DFT results

Within r²SCAN + spin-orbit coupling, mobile electrons in La$_2$Bi$_2$Ti$_3$O$_{12}$ [Fmm2] is found to have a peak thermoelectric power factor per relaxation time at room temperature of 3.6 ×10¹⁰ W/(m K² s), a peak thermoelectric power factor per relaxation time at 600 K of 12 ×10¹⁰ W/(m K² s) and a peak thermoelectric power factor per relaxation time at 900 K of 21 ×10¹⁰ W/(m K² s).
CeMnBr$_6$ [P$\bar{3}$1m] was studied in r²SCAN+U+rVV10, where its μ$_{0M}$ equals 0.22 T.
C$_{15}$H$_{13}$ClN$_4$O$_4$ [P$\bar{1}$] was studied in HSE06, where its computed bandgap energy equals 3.64 eV.
CrTi$_3$P$_4$ [P2/m] was studied in PBEsol (remark: not the ground state), where its ⟨d⟩ from the Ti site to its 6 NNs equals 2.469 Å.
Within r2SCAN, palladium substitution for nickel at the type B interface between NiSi$_2$(111) and Si(111) (impurity sheet density 1.95×10¹⁴ cm⁻²) (remark: another sort of site lies lower; an idealized interface; this method failed its lab check) is found to have an energy of an interstitial in bulk Si relative to the main interface site of 1.32 eV, a solute energy relative to the main interface site (substituted for Ni, second atomic layer on the NiSi$_2$ side) of 0.00 eV, an energy for Ni-site substitution in the NiSi$_2$ interior with respect to the main interfacial site of 0.32 eV and an energy for Si-site substitution in the NiSi$_2$ interior with respect to the main interfacial site of -0.10 eV.
CuZn$_2$AlTe$_4$ [I$\bar{4}$2m] was studied in r²SCAN+rVV10, where its ΔH$_f$ equals -0.47 eV per atom.
LaCuGe [P$\bar{6}$m2] was studied in PBEsol, where its computed bandgap energy equals 0.00 eV.
Sr$_2$MgP$_2$ [Cmc2$_1$] was studied in r²SCAN+rVV10 and r²SCAN, where its largest thickness-shear coupling k² equals 4.9 %, its largest thin-film piezoelectric coefficient e$_{31}$,f equals 0.56 C m⁻² and its energy harvesting figure of merit in the optimum orientation equals 2.6 GPa.
Ge$_{\mathrm{P}}$ in AlB$_4$N$_3$P$_2$ [Imm2] (1 out of 10) was studied in PBEsol, where its unit cell dimension a equals 2.955 Å, its unit cell dimension b equals 14.82 Å, its lattice parameter c equals 4.224 Å, its mean dopant–neighbour distance over the 3 closest atoms equals 1.996 Å and its ΔV$_{atom}$/V$_{atom}$ equals 0.276 %.
ordered Mg$_{0.5}$Cd$_{0.5}$SnAs$_2$ [I$\bar{4}$] was studied in r²SCAN+rVV10 (remark: without LO-TO splitting), where its ω$_{max}$(Γ) equals 293 1/cm.
Within HSE06, a neutral Sn-on-Pd antisite (next to 1 In, 4 Mn and 3 Sn) in Mn2Pd4InSn [R-3m] (32-atom cell, from the pure elements) (remark: doubtful: it includes the strain energy of another functional's geometry) is found to have a formation energy E$_f$ of 3.14 eV.
Zr$_3$GeO [Cmcm] was studied in r2SCAN, where its elongation of the equilibrium crystal habit equals 1.24, its flatness of the crystal's equilibrium form equals 1.03, its Wulff area fraction of the main facet family equals 41 %, its area-averaged γ of the equilibrium crystal shape (ECS) equals 1.66 J m⁻², its formation energy E$_f$ of 5 nm NPs equals -1.394 eV per atom and its equilibrium morphology sphericity equals 0.93.
B on Si's site in MgZnSi2As4 [I-4] was studied in the study of a defect (r²SCAN, against HSE06's band edges), where its E$_f$(defect) at E$_F$ = (E$_V$ + E$_C$)/2 for the most favorable chemical potentials equals 0.95 eV.
Within r²SCAN + spin-orbit coupling, Y$_6$Ge$_3$S$_{14}$ [P3] (remark: The undoped crystal's own electrons and holes change the coefficient by 10 μV/K or more up to 10¹⁸ per cm³ at 900 K, and the second set's often at heavier doping and lower temperature too. Those values hang on the gap, and on giving electrons and holes the same relaxation time. r2SCAN usually makes a gap too narrow. HSE06 gives these bands a gap of 1.98 eV; The holes are so heavy that they may hop rather than move in bands, which the calculation assumes) is found to have an intrinsic Seebeck coefficient at 900 K with DOS scattering of -743 μV/K.
Within r2SCAN, Pd$_2$PtSn$_4$ [C2/m] is found to have a C$_{11}$ of 213 GPa, a C$_{12}$ of 74.2 GPa, a C$_{13}$ of 62.9 GPa, a C$_{22}$ of 96.7 GPa, a C$_{23}$ of 86.3 GPa and a C$_{33}$ of 142 GPa.
Within a dielectric-dependent hybrid + spin-orbit coupling, the β-Ga$_2$O$_3$–β-(Al$_x$In$_{1-x}$)$_2$O$_3$ (x = 0.75) heterointerface (substrate: β-Al$_{1.5}$In$_{0.5}$O$_3$(001)) is found to have a conduction band lineup (second layer measured from the first layer) of 0.811 eV, a computed band gap E$_g$ of the first layer of 5.037 eV and a computed band gap E$_g$ of the second layer of 6.105 eV.